Calculated properties

Task: estimate the r²SCAN result for YSnF7 (yttrium tin fluoride) (P21/c, no. 14).
Answer: unit-cell volume (36 atoms) 523.1 Å³ and volume per atom 14.53 Å³

Task: estimate the GGA-PBEsol result for Cu2KSe2 (copper potassium selenide) (I4/mmm, no. 139).
Answer: conventional cell volume (Z = 2) 207.5 Å³ and volume per atom 20.75 Å³

Q: What does r2SCAN+D4 give for Bi2O2S (P-3m1)?
A: The conventional cell volume (Z = 1) is 91.55 Å³.

Q: What does r2SCAN+D3(BJ) give for N (P63/mmc, no. 194) (remark: doubtful: two programs disagree under rev-vdW-DF2)?
A: The unit-cell volume (4 atoms) is 80.42 Å³.

Q: What does rev-vdW-DF2 give for GaTeCl (Pnnm, no. 58)?
A: The conventional cell volume (Z = 4) is 347.2 Å³.

Q: What does HSE06+D3(BJ) give for MoWSeS3 (Cm, no. 8)?
A: The cell volume V is 414.1 Å³ and the number of formula units Z is 4.

Task: estimate the r2SCAN+rVV10 result for ordered Mg0.25Hg0.75Se (P-43m, no. 215).
Answer: volume of the conventional unit cell (8 atoms) 225.8 Å³ and volume per atom 28.22 Å³

Q: What does r2SCAN+rVV10 give for BiInTe (bismuth indium telluride) (P-3m1, no. 164)?
A: The volume of the unit cell is 218.6 Å³ and the number of atoms in the cell is 6.

Q: What does GGA-PBEsol give for Mg3SiO (Imma, no. 74)?
A: The cell volume V is 293.6 Å³, the number of atoms in the cell is 20 and the volume per atom is 14.68 Å³.

Task: estimate the optB88-vdW result for Sr2NbSnO6 (strontium niobium tin oxide) (P4/mmm, no. 123).
Answer: cell volume V 139.8 Å³ and number of formula units Z 1

Task: estimate the rVV10 result for ZrSn3S8 (zirconium tin sulfide) (P-3m1, no. 164).
Answer: unit cell volume (12 atoms) 281.5 Å³

Q: What does GGA-PBE give for ordered In0.4Ga0.6Sb0.2As0.8 (R3m, no. 160)?
A: The unit cell volume (hexagonal axes, 30 atoms) is 830.0 Å³.

Task: estimate the GGA-PBEsol result for the La-Pd-Al compound La2Pd2Al (Fdd2, no. 43).
Answer: unit cell volume (40 atoms) 899.7 Å³ and volume per atom 22.49 Å³

Task: estimate the PET-OMat-S (machine-learned potential) result for InBiSbTe (P-1).
Answer: unit cell volume (8 atoms) 267.3 Å³

Q: What does LDA give for Na3As-type Na3Sb?
A: The conventional cell volume (Z = 2) is 219.1 Å³ and the volume per atom is 27.38 Å³.

Q: What does r²SCAN give for La4ScMg (P4/mmm)?
A: The conventional cell volume (Z = 1) is 201.3 Å³ and the volume per atom is 33.55 Å³.